Calculated properties

ScCrC2 (P63/mmc) | DFT (r2SCAN) | E_f -0.39 eV/atom
Y3Au7Al4 (C2/m) | DFT (r2SCAN) | ħω_p 3.64 eV | rms band velocity at the Fermi level 4.75 ×10⁵ m/s | figure of merit ρ_0λ 19.0 ×10⁻¹⁶ Ω m² | lowest Drude plasma frequency 2.87 eV | Drude plasma energy (maximum over directions) 4.55 eV | resistivity × MFP along the best axis 12.4 ×10⁻¹⁶ Ω m²
CrCoIr6 (P-6m2) | DFT (r2SCAN) | interband imaginary permittivity ε″ at 0.5 eV 91 | interband imaginary permittivity ε″ at 0.75 eV 55 | interband imaginary permittivity ε″ at 1 eV 44 | interband imaginary permittivity ε″ at 1.25 eV 46 | interband imaginary permittivity ε″ at 1.5 eV 43 | interband imaginary permittivity ε″ at 2 eV 42
IrPdAs (P4/nmm) | DFT (r2SCAN) | second-order elastic constant C11 242 GPa | second-order elastic constant C12 151 GPa | second-order elastic constant C13 128 GPa | second-order elastic constant C33 304 GPa | second-order elastic constant C44 6.0 GPa | second-order elastic constant C66 97.6 GPa
Y5Au4In (P4/mmm) | DFT (r2SCAN) | perceptual lightness L* 73 | a* 3 | CIE b* 4 | C* value in CIELAB color space 5
KBrCl2 (R-3m), in the unit cell of RbBrCl2 | HISS | calculated minimum direct energy gap 4.699 eV
MnWO4 (I-4m2) | r²SCAN+U | magnetic moment per atom 0.00 μB/atom
Rb2CuCo3F12 (P-1) | r²SCAN+U | mean atomic volume 15.0 Å³/atom